DFT results

Ba<sub>2</sub>As<sub>2</sub>O<sub>7</sub> (space group Pnma, #62) by hybrid DFT (HSE06) → min[E<sub>CB2</sub>(k) − E<sub>CB1</sub>(k)] for k near the CBM (HSE06, up to 5 eV) 0.67 eV